Calculated properties

Formula, Symmetry, Method, Cell volume V (Z = 1) [Å³]
CrTiWN3, P3m1, PBEsol, 55.01